First-principles data

formula	space group	theory	result
Hf3AuN	Pm-3m	DFT (PBEsol)	cell volume (Z = 1) 82.90 Å³; volume per atom 16.58 Å³
Sn7Ir5	I4mm	r2SCAN meta-GGA	cell volume (Z = 2) 478.3 Å³
Zr2Sc	P63/mmc	r2SCAN meta-GGA	cell volume V 143.1 Å³; number of atoms in the cell 6; volume per atom 23.85 Å³
SbAs3Se6	Pmc21	rev-vdW-DF2	cell volume V (20 atoms) 503.7 Å³